Ag<sub>2</sub>SnGeS<sub>4</sub> (Pmn2<sub>1</sub>); DFT (r2SCAN); orientationally averaged static dielectric constant ε(0) 14.9; average polar optical phonon (POP) energy 28 meV; mean energy of the phonon modes ⟨E<sub>ph</sub>⟩ 21 meV
ScGa<sub>7</sub>N<sub>8</sub> (Cm); DFT (r2SCAN); orientationally averaged static dielectric constant ε(0) 10.3; average polar optical phonon (POP) energy 91 meV; mean energy of the phonon modes ⟨E<sub>ph</sub>⟩ 52 meV